Computed values

Task: estimate the DFT-r2SCAN result for monoclinic Cu₃Ga₂ (C2/m, monoclinic).
Answer: reflectivity (450 nm) 68 %, reflectivity (550 nm) 70 %, reflectivity (633 nm) 73 % and reflectivity (650 nm) 74 %

Q: What does DFT-r2SCAN give for orthorhombic ZrAuSb (Pnma, orthorhombic)?
A: The formation enthalpy is -0.48 eV atom⁻¹.

Q: What does DFT-r2SCAN give for tetragonal YMn₄Ga₄Al₄ (I4/mmm, tetragonal)?
A: The Al quadrupolar coupling constant C_Q (absolute value) is 10.9 MHz and the highest NQR transition frequency for Al is 2.94 MHz.

Q: What does DFT-r2SCAN give for Ta2Nb5 (I4/mmm)?
A: The DOS at E_F with SOC is 1.33 per eV per atom and the atomization energy per atom with SOC is 6.69 eV atom⁻¹.

Task: estimate the DFT-r2SCAN result for rhombohedral Ca₃Pd₂ (R3̄, rhombohedral).
Answer: formation enthalpy -0.62 eV atom⁻¹

Q: What does r2SCAN+U give for monoclinic Ga₂V₃O₈ (C2/c, monoclinic)?
A: The shear elastic modulus is 70.7 GPa, the Young's modulus of elasticity is 186 GPa, the negative ratio of transverse to axial strain is 0.32, the volumetric mass density is 4.98 g/cm³, the bulk modulus is 169 GPa and the universal elastic anisotropy index is 0.16.

Q: What does DFT-r2SCAN give for tetragonal AgZn₂InSe₄ (I4̄2m, tetragonal)?
A: The formation enthalpy is -0.68 eV atom⁻¹.

Task: estimate the r2SCAN+rVV10 and r2SCAN result for triclinic BaAg₂SnTeS₃ (P1, triclinic) (remark: signs depend on the cell's orientation).
Answer: piezoelectric coefficient d11 -13.2 pC/N, piezoelectric coefficient d12 7.7 pC/N, piezoelectric coefficient d13 -3.6 pC/N, piezoelectric coefficient d14 4.7 pC/N, piezoelectric coefficient d15 10.0 pC/N and piezoelectric coefficient d16 5.5 pC/N

Q: What does DFT-r2SCAN give for triclinic Na₂TiV₂Se₆ (P1̄, triclinic)?
A: The average Bader charge of Na is 0.86 e, the average Bader charge of Ti is 1.74 e, the average Bader charge of V is 1.40 e and the average Bader charge of Se is -1.04 e.

Task: estimate the r2SCAN + spin-orbit coupling result for NaHg2O2I (P6222).
Answer: undoped Seebeck coefficient at 900 K -507 μV/K

Task: estimate the PBEsol+DMFT at 600 K with a fixed double counting, paramagnetic result for hexagonal Ti₂VFe₃ (P6₃/mmc, hexagonal) (double counting: fixed, bands: pbesol, kelvin: 600).
Answer: DMFT gap in the paramagnetic phase 0.0 eV, ratio of the DMFT effective mass to the band mass 1.42, γ_DMFT per f.u. 25.5 mJ/(mol K²), largest long-lived local moment along one axis in paramagnetic DMFT 0.38 Bohr magnetons and largest unscreened (instantaneous) local moment along one axis within DMFT 1.84 Bohr magnetons

Task: estimate the HSE06 + spin-orbit coupling result for trigonal CaCd₂As₂ (P3̄m1, trigonal).
Answer: intrinsic carrier concentration at 600 K 1.7e+15 cm⁻³ and intrinsic carrier concentration at 900 K 6.7e+16 cm⁻³

Task: estimate the r2SCAN + spin-orbit coupling result for trigonal Ca₂H₃Cl (P3̄m1, trigonal).
Answer: SOC-induced valence-band spin splitting 0.00 meV, valence-band spin-splitting coefficient α 0.00 eV Å, magnitude of the conduction-band spin splitting 0.00 meV and CB spin-splitting coefficient α 0.00 eV Å

Task: estimate the r2SCAN with HSE06 band edges result for the magnesium self-interstitial in trigonal Mg₂ZnP₂ (P3m1, trigonal) (remark: further charges may be stable).
Answer: unpaired electron number in the q = +2 state 0.00, unpaired electron number in the q = +1 state 1 and unpaired electron number in the q = 0 state 0.00

Q: What does r2SCAN+rVV10 give for cubic Tl₃CrSe₄ (I4̄3m, cubic) (remark: metallic, and in good metals electrons carry most of the heat)?
A: The Pugh's ratio B/G is 3.27, the longitudinal sound velocity is 2.39 km s⁻¹, the shear wave velocity is 1.12 km s⁻¹, the mean acoustic wave velocity is 1.26 km s⁻¹, the characteristic Debye temperature Θ is 123 K and the minimum lattice thermal conductivity κ_min is 0.28 W m-1 K-1.

Task: estimate the DFT-r2SCAN result for PaPtCu (P63/mmc).
Answer: average volume per atom 18.2 A^3/atom